Computed values

TlIClF (space group P21/m) | hybrid DFT (HSE06) | calculated least direct gap: 3.23 eV
K2HgCl2F2 (space group I4/mmm) | hybrid DFT (HSE06) | calculated least direct gap: 4.58 eV
CsSiCl3 (space group Pm-3m) | hybrid DFT (HSE06) | calculated least direct gap: 0.08 eV
ZrCs2O3 (space group Cmcm) | hybrid DFT (HSE06) | calculated least direct gap: 5.41 eV | calculated band gap with spin-orbit coupling: 5.40 eV | density: 5.13 g/cm³ | energy above competing phases: -57 meV/atom [measured: density = 5.2 g/cm³ (orthorhombic, theoretical (X-ray) density)]
HfSe2S (space group P21/m) | r2SCAN+D4 | calculated least direct gap: 0.85 eV
GaLiK2F6 (space group P4/mmm) | hybrid DFT (HSE06) | calculated least direct gap: 7.47 eV
Y2Li3As2P (space group R-3m) | hybrid DFT (HSE06) | calculated least direct gap: 1.23 eV
orthorhombic CsH2AsO4 | hybrid DFT (HSE06) | calculated least direct gap: 6.06 eV